Computed values

Y3Ir4P4 (space group Immm)
functional: r2SCAN meta-GGA
average Bader volume per Y atom: 14.0 Å³
average Bader volume per Ir atom: 20.4 Å³
average Bader volume per P atom: 16.4 Å³

Sc$_3$Os$_2$Al (space group No. 123)
functional: r2SCAN meta-GGA
average Bader volume per Sc atom: 10.3 Å³
average Bader volume per Os atom: 25.4 Å³
average Bader volume per Al atom: 23.2 Å³

YCr$_2$S$_4$ (space group No. 74)
functional: r2SCAN meta-GGA
average Bader volume per Y atom: 14.0 Å³
average Bader volume per Cr atom: 10.7 Å³
average Bader volume per S atom: 26.8 Å³

La$_5$Bi$_3$ (space group No. 193)
functional: r2SCAN+rVV10
average Bader volume per La atom: 28.8 Å³
average Bader volume per Bi atom: 41.8 Å³

Sr$_3$CaTi$_4$O$_{12}$ (space group No. 5)
functional: r2SCAN meta-GGA
average Bader volume per Sr atom: 15.2 Å³
average Bader volume per Ca atom: 12.0 Å³
average Bader volume per Ti atom: 6.7 Å³
average Bader volume per O atom: 12.6 Å³

Gd$_4$ZrO$_4$Se$_4$ (space group No. 12)
functional: r2SCAN meta-GGA
average Bader volume per Gd atom: 15.9 Å³
average Bader volume per Zr atom: 11.9 Å³
average Bader volume per O atom: 12.5 Å³
average Bader volume per Se atom: 34.9 Å³

C3H8N2S2 (space group P21/c)
functional: r2SCAN+rVV10
average Bader volume per C atom: 8.2 Å³
average Bader volume per H atom: 4.6 Å³
average Bader volume per N atom: 12.7 Å³
average Bader volume per S atom: 31.1 Å³

Mo$_8$Fe (space group No. 139)
functional: r2SCAN meta-GGA
average Bader volume per Mo atom: 15.6 Å³
average Bader volume per Fe atom: 12.7 Å³

Li$_2$BeH$_4$ (lithium tetrahydroberyllate) (space group No. 121)
functional: r2SCAN meta-GGA
average Bader volume per Li atom: 3.7 Å³
average Bader volume per Be atom: 2.1 Å³
average Bader volume per H atom: 14.0 Å³

Co3InSn5 (space group P6/mmm)
functional: r2SCAN meta-GGA
average Bader volume per Co atom: 13.1 Å³
average Bader volume per In atom: 26.6 Å³
average Bader volume per Sn atom: 23.8 Å³

Sc3Zn2In4 (space group C2/m)
functional: r2SCAN meta-GGA
average Bader volume per Sc atom: 13.5 Å³
average Bader volume per Zn atom: 19.7 Å³
average Bader volume per In atom: 26.7 Å³

Hf$_5$AlSn$_2$ (space group No. 140)
functional: r2SCAN meta-GGA
average Bader volume per Hf atom: 18.0 Å³
average Bader volume per Al atom: 21.0 Å³
average Bader volume per Sn atom: 28.4 Å³

NbTe2 (space group P63/mmc)
functional: r2SCAN+rVV10
average Bader volume per Nb atom: 16.0 Å³
average Bader volume per Te atom: 33.8 Å³

Zr$_2$Ga$_3$ (space group No. 43)
functional: r2SCAN meta-GGA
average Bader volume per Zr atom: 16.0 Å³
average Bader volume per Ga atom: 19.2 Å³

SrPd$_2$Sn$_4$ (space group No. 62)
functional: r2SCAN meta-GGA
average Bader volume per Sr atom: 18.6 Å³
average Bader volume per Pd atom: 22.3 Å³
average Bader volume per Sn atom: 24.8 Å³

Mg$_3$RuRh$_2$Sn$_3$ (space group No. 189)
functional: r2SCAN meta-GGA
average Bader volume per Mg atom: 5.9 Å³
average Bader volume per Ru atom: 22.2 Å³
average Bader volume per Rh atom: 26.5 Å³
average Bader volume per Sn atom: 22.7 Å³